Simulation summary

compound	symmetry	system	functional	remark	result	measured
TiTaC2	P-3m1	(10-10) surface, 3.6 Å film	GGA-PBEsol	-	work function Φ 3.76 eV	-
In₃P₂	P3̄m1, no. 164	-	GGA-PBEsol	doubtful: the cell is unstable against strain in DFT	C11 54.45 GPa; C12 90.87 GPa; C13 39.41 GPa; C33 38.88 GPa; C44 33.89 GPa	-
Mo₂NbVSe₈	Pmm2, no. 25	-	BEEF-vdW	-	electronic DOS in a window of about ±0.4 eV centered on the Fermi energy 0.569 states/eV per atom; spin polarisation of the electronic states near the Fermi level -7.43 %; maximum spin magnetic moment on a single atom 0.625 Bohr magnetons; ΔH_mix relative to MoVSe₄ (Pmma) and MoNbSe₄ (Pmma) 1.647 meV per atom	-
MgZn4O5	P3m1	-	ensemble Monte Carlo (on r2SCAN's valleys corrected by HSE06)	-	electron drift velocity reduction from E_peak to 2E_peak 21 %; peak drift velocity vp of electrons 2.26 10⁷ cm/s; field required for 90% of maximum electron velocity 280 kV/cm; Monte Carlo electron mobility along the field 380 cm²/Vs; electron peak-velocity field 420 kV/cm; average electron energy at 100 kV/cm 0.060 eV	-
Y3Pt4Ge4	Immm	-	r²SCAN	-	free-carrier plasma energy without interband screening 2.93 eV; smallest principal value of unscreened ħω_p 2.29 eV; lowest bulk plasmon energy 15.75 eV; percentage of solar radiation absorbed by an opaque slab 53 %; VLT (10 nm film) 23 %; energy width ΔE of the hyperbolic window 0.00 eV	-
hexagonal MoP	-	-	G₀W₀@r2SCAN	-	excited-electron lifetime at 2 eV from one-shot GW 9.3 fs; single-shot GW inelastic MFP of excited electrons at 2 eV 3.5 nm; single-shot GW inelastic MFP of excited electrons at 5 eV 1.3 nm; inelastic lifetime τ of 2 eV holes in the G0W0 approximation 9.2 fs; hole λ_inel (2 eV, G₀W₀) 2.9 nm	-
WMo₂Cr	F4̄3m, no. 216	-2.25% (001) biaxial strain, out-of-plane dimension fixed	DFT-LDA	without LO-TO splitting	ω_max(Γ) 287 cm-1	-
Ge(TeO3)2	P21/c	-	r²SCAN	-	phonon-induced slope of Eg(T) at 300 K without thermal expansion -1.04 meV/K; fixed-lattice el-ph contribution to ΔEg(ZPR) -544 meV; electron-phonon renormalization of the band gap at 300 K (fixed lattice) -724 meV	-
SiC	P-6m2	+0.5% uniaxial strain along [11-20]	rev-vdW-DF2	-	E_strain 0.489 meV per atom; longitudinal stress in uniaxial tension (+) or compression (−) 2.299 GPa	-
Ni₂Pt₈Ge	C2/m, no. 12	-	r²SCAN	-	total magnetic moment per atom 0.33 μ_B/atom	-
K₂UI₂Cl₄	C2/m, no. 12	-	HSE	-	largest sphere-integrated U moment magnitude 1.87 Bohr magnetons	-
Sc₂GeO₅	C2/c, no. 15	-	derived from HSE06, and from the study of self-trapping (r2SCAN, with the carrier's self-interaction removed), with any spin-orbit correction	-	calculated Eg (incl. any SOC shift) − STH level depth 4.15 eV	-
MnAu₂Zn₈	Immm, no. 71	-	r²SCAN	-	E_f -0.14 eV per atom	-
film of tetragonal silver gallium selenide (110) on tetragonal magnesium silicon arsenide (110)	-	-	r2SCAN+rVV10 with dielectric-dependent hybrid r2SCAN band edges	not checked against measurements	ΔEv (AgGaSe₂ relative to MgSiAs₂) -0.24 eV; ΔEc (AgGaSe₂ relative to MgSiAs₂) -0.61 eV	-
W₆PCl₁₇	C2, no. 5	-	r2SCAN+U+rVV10 shifted to the HSE06 gap	-	calculated onset–gap separation (E_onset − E_gap) 0.01 eV; direct absorption edge (α = 10 μm⁻¹) 1.85 eV; linear absorption coefficient (direct transitions, 589 nm) 3.3 per μm; maximum theoretical PV efficiency for a 0.5-micrometer-thick absorber (direct absorption only) 30.8 %	-
K₂WO₄	C2/m, no. 12	-	r²SCAN	-	E_f -2.37 eV per atom	formation enthalpy = -1510.3 kJ/mol
CsCl-type RhAl	-	+2% (111) biaxial strain, out-of-plane dimension fixed	r²SCAN	-	min. optical phonon freq. at Γ (imag. as negative) 255.0 cm-1	-
Ba₄Sr₂Ti₂V₃O₁₆	I4/mmm, no. 139	-	r²SCAN	-	crystal density 5.96 g/cm3; energy above the lowest-energy combination of other phases 47 meV per atom; atomisation energy per atom 6.13 eV per atom; N(EF) 0.13 per eV per atom	-
KCu₇In₈S₁₆	I4̄, no. 82	-	r2SCANh	-	calculated energy gap 1.09 eV	-
orthorhombic copper germanide (100)/cubic lead selenide (111) junction	-	-	r2SCAN+rVV10	this method failed a lab check: work of separation	work of separation per unit area 0.53 J/m²	-
VNi₅Cu₂	I4/mmm, no. 139	(001)-plane biaxial strain: +1.2%	MACE-MPA-0 (machine-learned potential)	-	E_strain 2.549 meV per atom; mean in-plane normal stress in the tension-positive convention 2.925 GPa	-
Pu₃SnC	Pm3̄m, no. 221	-	r²SCAN	-	tin 5p band centre (filled states only, Fermi level at zero) -2.00 eV; 2p-projected electron count per C site in the occupied bands 2.9; carbon 2p band centre (filled states only, Fermi level at zero) -2.66 eV	-
Ca₂TaNO₃	Cmcm, no. 63	-	HSE	-	min. optical phonon freq. at Γ (imag. as negative) -160.0 cm-1	-
RbC₆HO₄Cl₂·2H₂O	P2₁/c, no. 14	-	r2SCAN+rVV10	-	2p-projected electron count per O site in the occupied bands 4.7; band center ε_2p − E_VBM of occupied O states -4.41 eV; 3p-projected electron count per Cl site in the occupied bands 5.0; band center ε_3p − E_VBM of occupied Cl states -3.66 eV	-